compound, space group, method, result
Sc3ZrC2Sb2, P3m1, r2SCAN, ε′(633 nm) -1.5; imaginary part of the dielectric constant at a wavelength of 633 nm 13
Cu3Al, "Pmmn, #59", r2SCAN, ε′(633 nm) -14; imaginary part of the dielectric constant at a wavelength of 633 nm 5.4
YPd4Au2, "I4/mmm, #139", r2SCAN, ε′(633 nm) -3.8; imaginary part of the dielectric constant at a wavelength of 633 nm 19
PuGa, Immm, r2SCAN, imaginary part of the dielectric constant at a wavelength of 633 nm 24
Sc2SbTe, "P63/mmc, #194", r2SCAN+rVV10, ε′(633 nm) 6.0; imaginary part of the dielectric constant at a wavelength of 633 nm 9.0
Y4AgAl3, "P4/mmm, #123", r2SCAN, ε′(633 nm) -2.9; imaginary part of the dielectric constant at a wavelength of 633 nm 28
Ba2Ca2Ni3C5, "C2/m, #12", r2SCAN, ε′(633 nm) 3.7; imaginary part of the dielectric constant at a wavelength of 633 nm 8.8
epsilon-CoSi, -, r2SCAN, ε′(633 nm) 10; imaginary part of the dielectric constant at a wavelength of 633 nm 13